First-principles data

rVV10 run on Ge4SeSnTe4 [R3m] finished: unit cell volume (hexagonal axes) = 879.9 Å³, number of formula units Z = 3
GGA-PBEsol run on scandium orthoaluminate perovskite [Pnma] finished: cell volume V (Z = 4) = 185.1 Å³
GGA-PBEsol run on Cd3SeTe2 [P3m1] finished: conventional cell volume = 191.1 Å³, number of formula units Z = 1, volume per atom = 31.84 Å³
GGA-PBE run on BGaP2 [P-4m2] finished: cell volume V = 63.76 Å³, number of formula units Z = 1
r²SCAN run on Al9Rh2 [P21/c] finished: volume of the conventional unit cell (22 atoms) = 350.9 Å³, volume per atom = 15.95 Å³
PET-OMAD-S (machine-learned potential) run on AgAuBa2Lu2Se2Te4 [Amm2] finished: unit cell volume (24 atoms) = 685.5 Å³, volume per atom = 28.56 Å³
BEEF-vdW run on C4Hf5N2Ti [C2/m] finished: unit cell volume = 286.9 Å³, number of formula units Z = 2
MACE-MPA-0 (machine-learned potential) run on Co4IrPt2 [R3m] finished: volume of the unit cell (hexagonal axes) = 277.2 Å³, number of atoms in the cell = 21, volume per atom = 13.20 Å³
r²SCAN run on CuNiPtRu [Imm2] finished: unit-cell volume = 205.2 Å³, number of formula units Z = 4, volume per atom = 12.83 Å³
rVV10 run on INU [P4/nmm] finished: cell volume V (6 atoms) = 146.9 Å³
SevenNet-0 (machine-learned potential) run on Mg4CdS5 [I-4m2] finished: conventional cell volume (20 atoms) = 474.3 Å³, volume per atom = 23.71 Å³
GGA-PBEsol run on AuO2Sb [P3m1] finished: unit cell volume = 65.06 Å³, number of atoms in the cell = 4
r²SCAN+D3(BJ) run on Al2BaSe4 [Cccm] finished: volume of the conventional unit cell (28 atoms) = 798.9 Å³, volume per atom = 28.53 Å³
r²SCAN run on NPtSc3 [Pm-3m] finished: cell volume = 82.05 Å³, number of formula units Z = 1, volume per atom = 16.41 Å³
MACE-MPA-0 (machine-learned potential) run on hcp Co [P63/mmc] finished: conventional cell volume (2 atoms) = 21.73 Å³
PET-OMat-S (machine-learned potential) run on In5N6Sc [P31m] finished: conventional cell volume (Z = 1) = 190.2 Å³
GGA-PBE run on NiAs-type nickel monotelluride finished: conventional cell volume (Z = 2) = 75.26 Å³
r²SCAN+rVV10 run on H6LaNaRh [P42/mmc] finished: unit cell volume (18 atoms) = 191.3 Å³
r²SCAN run on Ir4LaMn2Si2 [I4/mmm] finished: cell volume = 288.9 Å³, number of formula units Z = 2
r²SCAN run on Cu5SbSi [P4/mmm] finished: cell volume V = 98.56 Å³, number of formula units Z = 1, volume per atom = 14.08 Å³
vdW-DF2 run on CdO2Sn [P4mm] finished: unit cell volume (Z = 1) = 80.10 Å³
vdW-DF2 run on cesium hexafluorotitanate(IV) [Fm-3m] finished: unit cell volume = 767.0 Å³, number of atoms in the cell = 36
MACE-MPA-0 (machine-learned potential) run on O10Sn3Ti2 [Cmm2] finished: unit-cell volume = 707.6 Å³, number of atoms in the cell = 60
GGA-PBEsol run on AlAsBi3Ga3 [Pm] finished: cell volume V = 235.2 Å³, number of formula units Z = 1, volume per atom = 29.39 Å³